Calculated properties

formula & symmetry & case & theory & remark & result & experimental value \\
\hline
Ag2HgSnSe4 (silver mercury tin selenide) & I-42m & - & SevenNet-l3i5 (machine-learned potential) & - & lowest optical phonon at the zone centre (negative if imaginary) 25.07 cm⁻¹ & - \\
PbCd2ZnSe4 (lead cadmium zinc selenide) & Pm & - & PBEsol & without LO-TO splitting & highest zone-center phonon frequency 214 cm⁻¹ & - \\
RbHCl2 & I4/mcm & - & r2SCAN & - & bulk modulus 15 GPa & - \\
CaAl2O4 (calcium aluminum oxide) & P21/c & electron transport & HSE06 with spin–orbit coupling & - & Seebeck coefficient at 300 K (doping 1e+18 per cm³) -383 μV/K; Seebeck coefficient at 300 K (doping 1e+19 per cm³) -194 μV/K; Seebeck coefficient at 300 K (doping 1e+20 per cm³) -59 μV/K & - \\
HfNiGe2 (hafnium nickel germanide) & P4/nmm & - & r2SCAN & - & interband ε2 (3 eV) 13; interband ε2 (5 eV) 10 & - \\
InAlN2 & Pna21 & - & r2SCAN & - & refractive indices for light polarised (along a) 2.307; refractive indices for light polarised (along b) 2.347; refractive indices for light polarised (along c) 2.374 & - \\
LaPdZnGa2 intermetallic & F222 & - & HISS+SOC & - & volume 19.7 Å³ per atom & - \\
AlSe (aluminum selenide) & P63/mmc & - & r²SCAN+rVV10 & - & shear modulus 18 GPa; Young's modulus 46 GPa & - \\
Hf2PdH2 (hafnium palladium hydride) & I4/mmm & - & r2SCAN & - & unscreened plasma energy of free electrons 5.10 eV; least unscreened plasma energy over polarisations 4.94 eV; plasmonic quality −ε1/ε2 at 633 nm 0.29; sunlight absorbed by an opaque piece 45 %; daylight through a 10 nm film 46 %; mean interband ε2 from 800 to 2500 nm 24 & - \\
SrAu2S4 (strontium gold sulfide) & I41/a & 300 K & r2SCAN & - & lattice thermal conductivity within one 100 nm grain (a) 3.7 W/(m K); lattice thermal conductivity within one 100 nm grain (b) 3.7 W/(m K); lattice thermal conductivity within one 100 nm grain (c) 4.4 W/(m K) & - \\
Y4Ti3O12 (yttrium titanium oxide) & P1 & - & DD-RSH-CAM with spin-orbit coupling & - & calculated band gap 5.93 eV & - \\
Rb2CaCdF6 (rubidium calcium cadmium fluoride) & P4/mcc & - & DD-r²SCANH with spin-orbit coupling & - & calculated band gap 9.99 eV & - \\
Nb2Rh2GaBi intermetallic & I-42d & - & r2SCAN & - & field gradient Vzz (Ga) -1.29 ×10²¹ V/m²; field gradient's asymmetry (Ga) 0.00; quadrupole coupling size (Ga) 5.33 MHz; highest NQR line (Ga) 2.66 MHz; field gradient Vzz (Bi) 5.17 ×10²¹ V/m²; field gradient's asymmetry (Bi) 0.00 & - \\
Ba2PdThO6 & R-3 & - & HSE06 & - & calculated band gap 3.53 eV & - \\
Y4Pt2Ag & R-3m & - & r2SCAN & - & formation energy -0.86 eV per atom & - \\
Ag2ZnRuO4 (silver zinc ruthenium oxide) & Pmma & - & r2SCAN & - & largest atomic moment 1.11 μB; magnetisation 0.00 T; lead of parallel spins over the best other order -22 meV per magnetic atom & - \\
Si0.78B0.22O1.351N0.359 glass & - & - & r²SCAN+rVV10 & a learned potential made the glass; the cells have voids & harmonic heat capacity (500 K) 1.01 J/(g K); harmonic heat capacity (600 K) 1.08 J/(g K) & - \\
YRhBi intermetallic & Pnma & - & r2SCAN & - & colour CIELAB (L*) 71; colour CIELAB (a*) 0.00; colour CIELAB (b*) -1; colour CIELAB (C*) 1 & - \\
Immm RbO(011)/R-3m SrZrN2(10-14) interface, lattice match 2 & - & - & r²SCAN+rVV10 with HSE06 band edges & - & valence offset (film less substrate) -1.00 eV; conduction offset (film less substrate) 1.35 eV & - \\
R-3m PtCoO2(0001)/Fm-3m AgCl(111) interface & - & - & r²SCAN+rVV10 & - & shortest distance across 2.31 Å; interface dipole 0.03 eV & - \\
BaLaPd2Ga2 intermetallic & P-3m1 & - & optB88-vdW & - & density of states within about 0.2 eV of the Fermi level 0.768 states/eV per atom & - \\
CaZn2N2 (calcium zinc nitride) & P-3m1 & holes in the valence band & r²SCAN with spin–orbit coupling & - & Seebeck coefficient at 900 K (doping 1e+18 per cm³) 693 μV/K; Seebeck coefficient at 900 K (doping 1e+19 per cm³) 504 μV/K; Seebeck coefficient at 900 K (doping 1e+20 per cm³) 310 μV/K; Seebeck coefficient at 900 K (doping 1e+21 per cm³) 148 μV/K & - \\
MgCd7SSe7 & P3m1 & -1% biaxial strain in the (0001) plane & PET-OMAD-S+D3(BJ) (machine-learned potential) & - & energy relative to the unstrained cell 1.361 meV/atom; mean in-plane stress, positive in tension -0.820 GPa & - \\
Sc3HfIr4 intermetallic & I4/mmm & - & r2SCAN & - & plasma frequency 5.53 eV; rms Fermi velocity 6.26 ×10⁵ m/s; resistivity times mean free path 10.9 ×10⁻¹⁶ Ω m²; lowest plasma frequency 2.50 eV; highest plasma frequency 6.54 eV; resistivity times mean free path along best axis 7.88 ×10⁻¹⁶ Ω m² & - \\
ZrW2C3 & Immm & - & PBEsol & - & density of states within about 0.2 eV of the Fermi level 0.437 states/eV per atom & - \\
RhIn2 intermetallic & P4/mmm & - & SevenNet-0 (machine-learned potential) & - & lowest optical phonon at the zone centre (negative if imaginary) 51.25 cm⁻¹ & - \\
Y4Rh3 intermetallic & R-3m & - & r2SCAN & - & electrons per atom (filled shells, Y 4d) 2.0; band centre from the Fermi level (filled shells, Y 4d) -2.13 eV; electrons per atom (filled shells, Rh 4d) 8.4; band centre from the Fermi level (filled shells, Rh 4d) -2.43 eV & - \\
La2Ni15In2 intermetallic & R-3m & - & r²SCAN with spin–orbit coupling & - & spin magnetisation 0.26 T & - \\
RbInP (rubidium indium phosphide) & C2/m & - & optPBE-vdW & - & hole mass (harmonic mean over directions) 0.521 m_e & - \\
Hf5Rh2In4 intermetallic & Pbam & - & r2SCAN & - & colour CIELAB (L*) 79; colour CIELAB (a*) 0.00; colour CIELAB (b*) 3; colour CIELAB (C*) 3 & - \\
MnFe2O4 (manganese iron oxide) & Pm & - & r²SCAN+U & - & bulk modulus 172 GPa & MnFe2O4 (spinel, Fd-3m): bulk modulus = 185 GPa \\
Zr4PtSi (zirconium platinum silicide) & P4/mcc & neutral Pt-on-Zr antisite, 24 atoms per supercell & PBEsol & - & density of states within about 0.4 eV of the Fermi level 0.907 states/eV per atom & - \\